DFT results

| crystal | space group | case | theory | remark | result |
|---|---|---|---|---|---|
| AgHgS | C2/m, No. 12 | - | HSE06 | - | calculated least direct gap 1.90 eV; calculated band gap with spin-orbit coupling 1.64 eV; calculated least direct gap with spin-orbit coupling 1.89 eV |
| Fr3AuS2 | R-3c, No. 167 | - | r2SCAN+rVV10 | - | electron mass (in the ab plane) 0.56 m_e; electron mass (along c) 0.30 m_e |
| Ca2YNpN4 | P2/m, No. 10 | - | r2SCAN | - | energy above hull 8 meV/atom; cohesive energy 5.56 eV/atom; density 6.47 g/cm³; formation energy with spin-orbit coupling -1.608 eV/atom |
| MnGeSe3 | P21/m, No. 11 | at 300 K | r2SCAN+rVV10 | - | median speed (heat carriers along the best direction) 1.6 km/s; median lifetime (heat carriers along the best direction) 6.6 ps |
| ordered In0.5Ga0.5As0.375Sb0.625 | Pmm2, No. 25 | point defect Sn(Sb) (site 2 of 5), 1 in 10 | PBEsol | doubtful | net spin moment of the cell 0.139 μB; largest spin moment on one atom 0.013 μB |
| YCuAu4 | R3m, No. 160 | - | PBEsol | - | lowest optical phonon at the zone centre (negative if imaginary) 34.19 cm⁻¹; resistivity from phonons at 300 K (in the basal plane) 52.89 μΩ cm; resistivity from phonons at 300 K (along c) 44.74 μΩ cm; electron-phonon coupling constant λ 0.501; electrons' mean free path at 300 K 4.532 nm |
| ordered Mg0.75Zn0.25Se | P-43m, No. 215 | at 10 GPa | r2SCAN | - | calculated band gap 3.4 eV |
| KCoF4 | Cmcm, No. 63 | - | HSE06 | - | sizes of the largest moments within atomic spheres (Co) 3.15 μB; sizes of the largest moments within atomic spheres (F) 0.15 μB |
| YPdSi | Pmmn | Si 2p core level, reference: silicon, in space group 227 | r2SCAN | - | binding energy from the Fermi level 98.52 eV; binding energy shift -0.27 eV; initial state part of the shift 0.18 eV; screening part of the shift -0.45 eV |
| ordered PbS0.25Se0.5Te0.25 | F222, No. 22 | - | r2SCAN | - | lattice constant a 8.825 Å; lattice constant b 8.826 Å; lattice constant c 12.44 Å; density 7.859 g/cm³; mean distance to the nearest neighbour 3.038 Å |
| marcasite-type CrSb2 | - | - | PBE | - | formation energy 0.1 eV/atom |
| Rh5Al2As | Pbam | - | r2SCAN | - | plasma frequency 2.54 eV; rms Fermi velocity 2.11 ×10⁵ m/s; resistivity times mean free path 17.7 ×10⁻¹⁶ Ω m²; lowest plasma frequency 2.28 eV; highest plasma frequency 2.89 eV; resistivity times mean free path along best axis 14.1 ×10⁻¹⁶ Ω m² |
| CoNi14Ir | Amm2, No. 38 | - | r2SCAN | - | volume 11 Å³/atom |
| In2AlN3 | Cmc21, No. 36 | - | r2SCAN | - | powder d 2.79 pm/V; largest d with pump and harmonic polarised alike 5.37 pm/V; Miller ratio 0.021 pm/V |
| CaNb4O11 | P6322, No. 182 | - | r2SCAN | elastically unstable | density 4.72 g/cm³ |
| Sc3AsSe2 | Immm, No. 71 | (011) facet, terminated by Se over Sc and Se | r2SCAN | - | work function 4.3 eV |
| Mg2PbMnO6 | R3, No. 146 | point defect Sb(Pb), 1 in 4 | PBEsol+DMFT | - | largest lasting moment of a d shell in the paramagnet 3.262 μB; largest instantaneous moment of a d shell 3.439 μB |
| Al5C3N(0001) (P63/mmc)/GaAs(110) (F-43m) | - | - | r2SCAN+rVV10 with HSE06 band edges | - | valence offset (film less substrate) 0.0586 eV; conduction offset (film less substrate) 1.05 eV |
| MnFePtAl3 | I4/mmm | - | BEEF-vdW | doubtful: it includes the strain energy of another functional's geometry | energy of mixing from Fe2PtAl3 and Mn2PtAl3 in the P4/mmm structure 11.57 meV/atom |
| Ru3NbN4 | Pm-3m, No. 221 | - | vdW-DF-cx | - | density of states within about 0.2 eV of the Fermi level 1.094 states/eV per atom |
| Sr2ZnP2 | Ibam, No. 72 | point defect C(P) | r2SCAN+rVV10 with HSE06 band edges | - | zero phonon line (hole capture at charge -1) 0.80 eV; relaxation energy (hole capture at charge -1) 0.34 eV; mean phonon energy (hole capture at charge -1) 24 meV; lower bound on the Huang Rhys factor (hole capture at charge -1) 13.8; classical barrier to nonradiative capture (hole capture at charge -1) 0.16 eV; emission peak if radiative (hole capture at charge -1) 0.46 eV |
| Sr4N2Se | Cmcm | - | r2SCAN | - | formation energy -1.1 eV/atom |
| Y6Co2Au | Immm, No. 71 | - | r2SCAN | - | mean Bader basin volume (Y) 21.0 Å³; mean Bader basin volume (Co) 27.2 Å³; mean Bader basin volume (Au) 41.1 Å³ |
| TiFe2Co2Au | Imm2, No. 44 | +1% biaxial strain in the (001) plane | EAM (force field) | - | lowest optical phonon at the zone centre (negative if imaginary) 72.89 cm⁻¹ |